Computed values

We ran r²SCAN on monoclinic Ta3O6N [Cm] and found that its unit cell volume is 825.0 Å³ and its number of formula units Z is 6. We ran r²SCAN on 1T-TiTe2 [P-3m1] and found that its unit cell volume is 86.43 Å³ and its number of atoms in the cell is 3. When tetragonal Cu5ClBr4 [I4/mmm] is calculated with GGA-PBE, the unit cell volume (20 atoms) is 385.6 Å³. When orthorhombic SnSi3 [Fmm2] is calculated with r²SCAN, the unit cell volume is 394.9 Å³ and the number of formula units Z is 4. When Ag2Au [P-3m1] is calculated with r²SCAN, the unit cell volume (Z = 1) is 52.14 Å³. When rhombohedral ZrSnSe3 [R3m] is calculated with HSE06+D3, the unit cell volume (hexagonal axes, Z = 3) is 372.3 Å³ and the volume per atom is 24.82 Å³. When hexagonal WO3 [P6/mmm] is calculated with SevenNet-0 (machine-learned potential), the unit cell volume is 188.4 Å³, the number of formula units Z is 3 and the volume per atom is 15.70 Å³. We ran PBE+D3(BJ) on rutile-type CaBr2 [P42/mnm] and found that its unit cell volume (6 atoms) is 198.4 Å³ and its volume per atom is 33.07 Å³. When Pt6In2SnSb [P-6m2] is calculated with GGA-PBEsol, the unit cell volume is 188.1 Å³ and the number of formula units Z is 1. We ran PET-OMat-S+D3(BJ) (machine-learned potential) on tetragonal AlInGa2As4 [P-42m] and found that its unit cell volume (8 atoms) is 193.9 Å³. When rhombohedral TlTaF6 [R-3] is calculated with DFT-LDA, the unit cell volume (hexagonal axes, 24 atoms) is 578.2 Å³. We ran r²SCAN on orthorhombic K3TcO4 [Pmn2_1] and found that its unit cell volume is 308.0 Å³, its number of formula units Z is 2 and its volume per atom is 19.25 Å³.